BEEF-vdW predicts that Lu2TeS (R3m) has a unit cell volume (hexagonal axes) of 282.3 Å³ and a number of atoms in the cell of 12.

DFT-r2SCAN gives triclinic Hf5Lu7K6CsO24 (P1, triclinic) a conventional cell volume of 736.6 Å³ and a number of atoms in the cell of 43.

DFT-r2SCAN gives RhPt5Cu4 (P4/mmm) a volume of the conventional unit cell of 136.8 Å³, a number of formula units Z of 1 and a volume per atom of 13.68 Å³.

DFT-r2SCAN gives BiSiAsO5 (P-1) a volume of the unit cell (16 atoms) of 289.8 Å³.

DFT-r2SCAN gives trigonal ZnCuO2 (P3m1, trigonal) (remark: doubtful) a unit cell volume (12 atoms) of 138.9 Å³ and a volume per atom of 11.57 Å³.

DFT-PBEsol gives ScRhH (P4/mmm) a cell volume of 35.25 Å³ and a number of formula units Z of 1.

r²SCAN+rVV10 gives monoclinic La5AsS4 (C2/m, monoclinic) a unit cell volume (20 atoms) of 521.4 Å³.

PET-OMAD-S (machine-learned potential) predicts that trigonal Cd3Mg3Se5Te (P3m1, trigonal) has a unit cell volume of 337.8 Å³ and a number of formula units Z of 1.

r²SCAN+rVV10 gives tetragonal Cu8Ge (I4/mmm, tetragonal) a unit-cell volume (18 atoms) of 210.4 Å³.

SevenNet-l3i5 (machine-learned potential) gives BaAg2Sn2 (I4/mmm) a unit cell volume (10 atoms) of 278.5 Å³.

PET-OMAD-S (machine-learned potential) predicts that tetragonal Mo5W (P4/mmm, tetragonal) has a conventional cell volume of 92.35 Å³, a number of atoms in the cell of 6 and a volume per atom of 15.39 Å³.

PET-MAD-S 1.6 (machine-learned potential) predicts that orthorhombic AgYSrSe3 (Cmcm, orthorhombic) has a volume of the conventional unit cell (24 atoms) of 620.6 Å³ and a volume per atom of 25.86 Å³.

SevenNet-l3i5 (machine-learned potential) predicts that orthorhombic Ni6PtMo (Fmmm, orthorhombic) has a conventional cell volume of 382.0 Å³, a number of formula units Z of 4 and a volume per atom of 11.94 Å³.

DFT-PBE gives hexagonal WVN2 (P-6m2, hexagonal) a unit cell volume (4 atoms) of 38.16 Å³.

DFT-r2SCAN predicts that orthorhombic barium titanate has a unit cell volume (Z = 2) of 130.2 Å³.

DFT (LDA) predicts that cubic Ga3MgO (Pm-3m, cubic) has a unit cell volume of 83.70 Å³ and a number of formula units Z of 1.

r²SCAN+D3(BJ) predicts that monoclinic Pt2TiHfS8 (P2/m, monoclinic) has a conventional cell volume of 237.8 Å³, a number of formula units Z of 1 and a volume per atom of 19.82 Å³.

Tersoff (force field) predicts that wurtzite SiGe (P63mc) has a unit cell volume of 85.09 Å³ and a number of atoms in the cell of 4.

DFT-r2SCAN predicts that orthorhombic Nb3TaTi (Fmm2, orthorhombic) has a volume of the unit cell of 356.8 Å³, a number of formula units Z of 4 and a volume per atom of 17.84 Å³.

r²SCAN+rVV10 gives monoclinic NaKSb2Se4 (P2/c, monoclinic) a cell volume of 468.0 Å³ and a number of formula units Z of 2.

rev-vdW-DF2 predicts that PbGePBr (Pmn21) has a unit cell volume (8 atoms) of 204.8 Å³.

PBEsol+U+D3(BJ)-ATM gives monoclinic TiHfSe4 (P21/m, monoclinic) a unit cell volume (12 atoms) of 246.5 Å³.

DFT-r2SCAN predicts that rhombohedral SnCrS3 (R3c, rhombohedral) has a unit cell volume (hexagonal axes, Z = 6) of 597.3 Å³ and a volume per atom of 19.91 Å³.

DFT-r2SCAN gives monoclinic Co2O4H (P2/m, monoclinic) a cell volume V (7 atoms) of 52.36 Å³ and a volume per atom of 7.480 Å³.

mBEEF predicts that Sr2Ca3Ir2 (C2/m) has a volume of the conventional unit cell of 425.5 Å³ and a number of formula units Z of 2.

DFT-PBE predicts that orthorhombic ZrFeOF5 (Imma, orthorhombic) has a unit cell volume (32 atoms) of 588.8 Å³.

DFT-r2SCAN gives TlCu3Ti2S5 (P-6m2) a unit-cell volume of 199.3 Å³, a number of formula units Z of 1 and a volume per atom of 18.12 Å³.

DFT-r2SCAN gives CaZnAlSbO6 (P42/n) a unit-cell volume (40 atoms) of 416.4 Å³.

MACE-MPA-0 (machine-learned potential) predicts that MgHg3S4 (I-42m) has a unit-cell volume of 417.3 Å³ and a number of atoms in the cell of 16.

MS2 predicts that W3Mo2 (Fmmm) has a cell volume V (20 atoms) of 313.4 Å³ and a volume per atom of 15.67 Å³.

DFT-r2SCAN predicts that TiCuAl (Amm2) has a cell volume V (Z = 8) of 348.2 Å³.

DFT-PBEsol predicts that rhombohedral Ga3Sr3Si2GeH3 (R3, rhombohedral) has a volume of the conventional unit cell (hexagonal axes) of 657.2 Å³ and a number of formula units Z of 3.